Computed values

Within DFT-r2SCAN, Y3RhAu in P21/c is found to have a density of states at the Fermi energy including spin-orbit interaction of 0.72 per eV per atom.
Within DFT-r2SCAN, HfPd₂Zn₃ in P6/mmm is found to have a density of states at the Fermi energy including spin-orbit interaction of 0.59 per eV per atom.
Within r2SCAN+rVV10, Na₄UTe₅ in I4/m is found to have a density of states at the Fermi energy including spin-orbit interaction of 0.51 per eV per atom.
BaZr₄Te₈ in R3̄m was studied in r2SCAN+rVV10, where its density of states at the Fermi energy including spin-orbit interaction equals 0.38 per eV per atom.